{"compound": "ZnCu2SiTeS3", "space_group": "Cm, monoclinic", "method": "DFT-r2SCAN", "remark": "signs depend on the cell's orientation", "piezoelectric modulus d11 [pC/N]": 0.2, "piezoelectric modulus d12 [pC/N]": 0.3, "piezoelectric modulus d13 [pC/N]": -1.0, "piezoelectric modulus d15 [pC/N]": 1.6, "piezoelectric modulus d24 [pC/N]": -0.9, "piezoelectric modulus d26 [pC/N]": -0.8}
{"compound": "Zn3Mn9O16", "space_group": "P-4m2", "method": "r²SCAN+U and HSE06", "remark": "signs depend on the cell's orientation", "piezoelectric modulus d15 [pC/N]": 1.3, "piezoelectric modulus d31 [pC/N]": 0.3}
{"compound": "ordered Mg0.5Cd0.5Se", "space_group": "P3m1, trigonal", "method": "r²SCAN+rVV10 and r²SCAN", "remark": "signs depend on the cell's orientation", "piezoelectric modulus d15 [pC/N]": 11.5, "piezoelectric modulus d22 [pC/N]": -0.6, "piezoelectric modulus d31 [pC/N]": 4.5, "piezoelectric modulus d33 [pC/N]": -8.9}
{"compound": "In2Cu2SiS6", "space_group": "Cc, monoclinic", "method": "DFT-r2SCAN", "remark": "signs depend on the cell's orientation", "piezoelectric modulus d31 [pC/N]": 1.8, "piezoelectric modulus d32 [pC/N]": 3.1, "piezoelectric modulus d33 [pC/N]": -6.4, "piezoelectric modulus d35 [pC/N]": -0.6}
{"compound": "CuBO2", "space_group": "I-42d, tetragonal", "method": "DFT-r2SCAN", "remark": "signs depend on the cell's orientation", "piezoelectric modulus d14 [pC/N]": -0.8, "piezoelectric modulus d36 [pC/N]": -6.6}
{"compound": "NbMgLaCaO6", "space_group": "Cm, monoclinic", "method": "DFT-r2SCAN", "remark": "signs depend on the cell's orientation", "piezoelectric modulus d31 [pC/N]": -1.3, "piezoelectric modulus d32 [pC/N]": -0.3, "piezoelectric modulus d33 [pC/N]": 0.0, "piezoelectric modulus d35 [pC/N]": -2.6}
{"compound": "Mg3ZnO4", "space_group": "Cm", "method": "DFT-r2SCAN", "remark": "signs depend on the cell's orientation", "piezoelectric modulus d11 [pC/N]": -12.1, "piezoelectric modulus d12 [pC/N]": 8.2, "piezoelectric modulus d13 [pC/N]": 0.2, "piezoelectric modulus d15 [pC/N]": -26.1, "piezoelectric modulus d24 [pC/N]": 3.7, "piezoelectric modulus d26 [pC/N]": 6.6}
{"compound": "Mg4SiS6", "space_group": "Cc, monoclinic", "method": "DFT-r2SCAN", "remark": "signs depend on the cell's orientation", "piezoelectric modulus d31 [pC/N]": -4.4, "piezoelectric modulus d32 [pC/N]": -4.9, "piezoelectric modulus d33 [pC/N]": 6.2, "piezoelectric modulus d35 [pC/N]": 0.6}
{"compound": "SrGeOS2", "space_group": "P212121", "method": "DFT-r2SCAN", "remark": "signs depend on the cell's orientation", "piezoelectric modulus d14 [pC/N]": -7.3, "piezoelectric modulus d25 [pC/N]": -2.8, "piezoelectric modulus d36 [pC/N]": -4.4}
{"compound": "AlFeLa3S7", "space_group": "P6_3, hexagonal", "method": "r²SCAN and HSE06", "remark": "signs depend on the cell's orientation", "piezoelectric modulus d14 [pC/N]": -3.2, "piezoelectric modulus d15 [pC/N]": 2.8, "piezoelectric modulus d31 [pC/N]": 18.7, "piezoelectric modulus d33 [pC/N]": -53.3}
{"compound": "ZnGa2GeN4", "space_group": "I-42m", "method": "DFT-r2SCAN", "remark": "signs depend on the cell's orientation", "piezoelectric modulus d14 [pC/N]": -2.4, "piezoelectric modulus d36 [pC/N]": -2.3}
{"compound": "SnGeTe2", "space_group": "R3m", "method": "r²SCAN+rVV10 and r²SCAN", "remark": "signs depend on the cell's orientation", "piezoelectric modulus d15 [pC/N]": -46.4, "piezoelectric modulus d22 [pC/N]": 20.9, "piezoelectric modulus d31 [pC/N]": 12.4, "piezoelectric modulus d33 [pC/N]": -63.9}
{"compound": "Sn3GeS4", "space_group": "Pm", "method": "r²SCAN+rVV10 and r²SCAN", "remark": "signs depend on the cell's orientation", "piezoelectric modulus d11 [pC/N]": 11.1, "piezoelectric modulus d12 [pC/N]": -2.3, "piezoelectric modulus d13 [pC/N]": -4.0, "piezoelectric modulus d15 [pC/N]": -2.7, "piezoelectric modulus d24 [pC/N]": -0.5, "piezoelectric modulus d26 [pC/N]": 8.3}
{"compound": "RbGeIO6", "space_group": "P312, trigonal", "method": "DFT-r2SCAN", "remark": "signs depend on the cell's orientation", "piezoelectric modulus d14 [pC/N]": -1.5, "piezoelectric modulus d22 [pC/N]": -0.2}
{"compound": "Ga2Ag2Te3S", "space_group": "C2, monoclinic", "method": "r²SCAN+rVV10 and r²SCAN", "remark": "signs depend on the cell's orientation", "piezoelectric modulus d34 [pC/N]": 2.8, "piezoelectric modulus d36 [pC/N]": 2.8}
{"compound": "t-Te", "method": "r²SCAN+rVV10 and r²SCAN", "remark": "signs depend on the cell's orientation", "piezoelectric modulus d11 [pC/N]": -61.5, "piezoelectric modulus d14 [pC/N]": 38.3, "experimental value": "piezoelectric coefficient d14 = 50 pC/N (single crystal)"}
{"compound": "W2SeS3", "space_group": "Pm", "method": "r²SCAN+rVV10 and r²SCAN", "remark": "signs depend on the cell's orientation", "piezoelectric modulus d11 [pC/N]": 1.9, "piezoelectric modulus d12 [pC/N]": -1.9, "piezoelectric modulus d13 [pC/N]": 0.0, "piezoelectric modulus d15 [pC/N]": -1.4, "piezoelectric modulus d24 [pC/N]": -1.4, "piezoelectric modulus d26 [pC/N]": -3.8}
{"compound": "RhBiS", "space_group": "P2_13, cubic", "method": "DFT-r2SCAN", "remark": "signs depend on the cell's orientation", "piezoelectric modulus d14 [pC/N]": -2.9}
{"compound": "Al4Sc2Sr6O15", "space_group": "C2, monoclinic", "method": "DFT-r2SCAN", "remark": "signs depend on the cell's orientation", "piezoelectric modulus d14 [pC/N]": -0.6, "piezoelectric modulus d16 [pC/N]": 5.7, "piezoelectric modulus d21 [pC/N]": 1.9, "piezoelectric modulus d22 [pC/N]": 1.8, "piezoelectric modulus d23 [pC/N]": -1.0, "piezoelectric modulus d25 [pC/N]": -1.3}
{"compound": "MgSc2HfS6", "space_group": "R3", "method": "DFT-r2SCAN", "remark": "signs depend on the cell's orientation", "piezoelectric modulus d11 [pC/N]": -0.8, "piezoelectric modulus d14 [pC/N]": 3.7, "piezoelectric modulus d15 [pC/N]": -4.2, "piezoelectric modulus d22 [pC/N]": -1.0, "piezoelectric modulus d31 [pC/N]": -1.1, "piezoelectric modulus d33 [pC/N]": -0.5}
{"compound": "ordered MgTe0.2Se0.8", "space_group": "P3m1, trigonal", "method": "r²SCAN+rVV10 and r²SCAN", "remark": "signs depend on the cell's orientation", "piezoelectric modulus d15 [pC/N]": 10.6, "piezoelectric modulus d22 [pC/N]": -1.0, "piezoelectric modulus d31 [pC/N]": 5.1, "piezoelectric modulus d33 [pC/N]": -11.3}